Task: estimate the r2SCAN meta-GGA result for ScIr$_4$CuGa$_2$ (P4/mmm).
Answer: unscreened plasma energy of free electrons 4.46 eV, least unscreened plasma energy over polarisations 4.38 eV, lowest plasmon 20.04 eV, sunlight absorbed by an opaque piece 48 %, daylight through a 10 nm film 21 % and width of hyperbolic range 0.00 eV

Task: estimate the r2SCAN meta-GGA result for Sr2P3 (Pnna).
Answer: unscreened plasma energy of free electrons 2.85 eV, least unscreened plasma energy over polarisations 0.77 eV, lowest plasmon 1.27 eV, width of clear window above plasmon 0.00 eV, sunlight absorbed by an opaque piece 64 % and daylight through a 10 nm film 52 %

Task: estimate the r2SCAN meta-GGA result for Fe$_3$Sn (I4/mmm).
Answer: unscreened plasma energy of free electrons 6.23 eV, lowest plasmon 16.91 eV, plasmonic quality −ε1/ε2 at 633 nm 0.28, sunlight absorbed by an opaque piece 38 %, daylight through a 10 nm film 32 % and width of hyperbolic range 0.00 eV

Task: estimate the r2SCAN meta-GGA result for C14 WBe$_2$.
Answer: unscreened plasma energy of free electrons 3.46 eV, least unscreened plasma energy over polarisations 3.07 eV, lowest plasmon 23.31 eV, sunlight absorbed by an opaque piece 42 %, daylight through a 10 nm film 17 % and width of hyperbolic range 0.00 eV

Q: What does r2SCAN meta-GGA give for Y2In3Ga2 (Cmmm)?
A: The unscreened plasma energy of free electrons is 4.68 eV, the least unscreened plasma energy over polarisations is 3.47 eV, the lowest plasmon is 12.86 eV, the plasmonic quality −ε1/ε2 at 633 nm is 0.31, the sunlight absorbed by an opaque piece is 34 % and the daylight through a 10 nm film is 19 %.

Task: estimate the r2SCAN meta-GGA result for Sc3Ga2Al (Cmmm).
Answer: unscreened plasma energy of free electrons 3.56 eV, least unscreened plasma energy over polarisations 3.42 eV, lowest plasmon 14.44 eV, plasmonic quality −ε1/ε2 at 633 nm 0.07, sunlight absorbed by an opaque piece 42 % and daylight through a 10 nm film 18 %

Q: What does r2SCAN meta-GGA give for Zn2In2Bi (P4/mbm)?
A: The unscreened plasma energy of free electrons is 6.89 eV, the least unscreened plasma energy over polarisations is 6.71 eV, the lowest plasmon is 11.36 eV, the plasmonic quality −ε1/ε2 at 633 nm is 1.4, the sunlight absorbed by an opaque piece is 16 % and the daylight through a 10 nm film is 13 %.

Q: What does r2SCAN meta-GGA give for Ru$_2$ZrIn (Fm-3m)?
A: The unscreened plasma energy of free electrons is 4.27 eV, the lowest plasmon is 13.83 eV, the sunlight absorbed by an opaque piece is 48 %, the daylight through a 10 nm film is 28 % and the mean interband ε2 from 800 to 2500 nm is 17.

Task: estimate the r2SCAN meta-GGA result for YPd$_2$Ag (Fm-3m).
Answer: unscreened plasma energy of free electrons 6.14 eV, lowest plasmon 10.58 eV, plasmonic quality −ε1/ε2 at 633 nm 0.09, sunlight absorbed by an opaque piece 37 %, daylight through a 10 nm film 49 % and mean interband ε2 from 800 to 2500 nm 12

Q: What does r2SCAN meta-GGA give for Pt$_2$GeSi$_2$ (P2$_1$/m)?
A: The unscreened plasma energy of free electrons is 4.85 eV, the least unscreened plasma energy over polarisations is 3.19 eV, the lowest plasmon is 19.06 eV, the plasmonic quality −ε1/ε2 at 633 nm is 0.08, the sunlight absorbed by an opaque piece is 41 % and the daylight through a 10 nm film is 25 %.

Q: What does r2SCAN meta-GGA give for Ca$_2$RhPt$_3$Sn$_4$ (P-4m2)?
A: The unscreened plasma energy of free electrons is 4.06 eV, the least unscreened plasma energy over polarisations is 2.13 eV, the lowest plasmon is 13.10 eV, the plasmonic quality −ε1/ε2 at 633 nm is 0.67, the sunlight absorbed by an opaque piece is 38 % and the daylight through a 10 nm film is 36 %.

Task: estimate the r2SCAN meta-GGA result for NiCuZnAl (P4mm).
Answer: unscreened plasma energy of free electrons 7.59 eV, lowest plasmon 16.05 eV, plasmonic quality −ε1/ε2 at 633 nm 0.68, sunlight absorbed by an opaque piece 31 %, daylight through a 10 nm film 46 % and width of hyperbolic range 0.00 eV

Q: What does r2SCAN meta-GGA give for PdZn$_2$ (Cmcm)?
A: The unscreened plasma energy of free electrons is 7.05 eV, the least unscreened plasma energy over polarisations is 6.00 eV, the lowest plasmon is 13.81 eV, the plasmonic quality −ε1/ε2 at 633 nm is 1.3, the sunlight absorbed by an opaque piece is 28 % and the daylight through a 10 nm film is 42 %.

Task: estimate the r2SCAN meta-GGA result for ScMgZn$_3$ (Cmcm).
Answer: unscreened plasma energy of free electrons 4.68 eV, least unscreened plasma energy over polarisations 2.88 eV, lowest plasmon 13.18 eV, plasmonic quality −ε1/ε2 at 633 nm 0.61, sunlight absorbed by an opaque piece 33 % and daylight through a 10 nm film 26 %

Task: estimate the r2SCAN meta-GGA result for SrCa2Cu2Si2 (R-3m).
Answer: unscreened plasma energy of free electrons 2.67 eV, least unscreened plasma energy over polarisations 1.63 eV, lowest plasmon 12.47 eV, sunlight absorbed by an opaque piece 54 %, daylight through a 10 nm film 21 % and width of hyperbolic range 0.00 eV

Task: estimate the r2SCAN meta-GGA result for Mg2NiGe (P63/mmc).
Answer: unscreened plasma energy of free electrons 4.68 eV, least unscreened plasma energy over polarisations 3.04 eV, lowest plasmon 15.05 eV, sunlight absorbed by an opaque piece 46 %, daylight through a 10 nm film 22 % and width of hyperbolic range 0.16 eV